First-principles data

[PBE] tetragonal lutetium cobalt phosphide (LuCo4P3) (space group P4/mmm): net magnetic moment = 0.00 μB/atom
[rev-vdW-DF2] orthorhombic ordered TiNI0.5Br0.5 (space group Pmm2): formation energy = -1.37 eV/atom
[PET-OMAD-S (machine-learned potential)] rhombohedral ZnSiN2 (zinc silicon nitride) (space group R3m), biaxial ε∥ = +3%, (11-20) plane: energy relative to the unstrained cell = 20.95 meV/atom, mean in-plane stress, positive in tension = 10.11 GPa
[r²SCAN] hexagonal ErMg2 intermetallic (space group P6_3/mmc) (remark: 4f moments left out): net magnetic moment = 0.00 μB/atom
[r²SCAN] monoclinic LuPa2Sc2Pt5 intermetallic (space group P2_1/m): volume = 20.5 Å³/atom
[r²SCAN+D4] monoclinic C2 N2 S4 (space group C2): volume = 22.1 Å³/atom
[r²SCAN+rVV10] rhombohedral ordered Na0.5Li0.5AsTe2 (space group R-3m) (remark: without LO-TO splitting): highest zone-center phonon frequency = 273 cm-1
[r²SCAN] orthorhombic B3 F1 O4 (space group Cmc2_1): density = 1.91 g/cm³, energy above competing phases = 10 meV/atom, cohesive energy = 6.46 eV/atom